Formula, Space group, System, Functional, Remark, Result
LuBiO4, "P21/c, monoclinic", -, r2SCAN + spin-orbit coupling, "The undoped crystal's own electrons and holes change the coefficient by 10 μV/K or more up to 10¹⁹ per cm³ at 900 K, and the second set's often at heavier doping and lower temperature too. Those values, of which some even have their sign reversed, hang on the gap, and on giving electrons and holes the same relaxation time. r2SCAN usually makes a gap too narrow. HSE06 gives these bands a gap of 2.15 eV; The holes are so heavy that they may hop rather than move in bands, which the calculation assumes", ratio of electrical conductivity to relaxation time at 900 K without doping 0.015 ×10¹⁸ per Ω m s
AgCd2AlO4, "I-42m, tetragonal", Mg_Al, r2SCAN with HSE06 band edges, further charges may be stable, 0–0 transition energy for electron capture starting from charge state 0 0.41 eV; relaxation energy for electron capture in charge state 0 0.56 eV; average vibrational quantum for electron capture by a centre of charge 0 50 meV; lower bound on the Huang–Rhys factor S for electron capture in charge state 0 11.3; classical barrier for electron capture by multiphonon emission at a center of charge 0 0.01 eV
WFe2Be, Fm-3m, -, r²SCAN, -, mean Bader charge on tungsten atoms -0.04 e; mean Bader charge on iron atoms -0.61 e; mean Bader charge on beryllium atoms 1.26 e
IrZn3, "Pmmn, orthorhombic", -, r²SCAN, -, unscreened Drude plasma frequency ħω_p 5.22 eV; smallest principal value of unscreened ħω_p 4.33 eV; energy of the lowest-lying plasmon 16.78 eV; negative of the ratio of the real to the imaginary part of the permittivity at 633 nm 0.02; percentage of solar radiation absorbed by an opaque slab 40 %; T_vis of a 10 nm film 23 %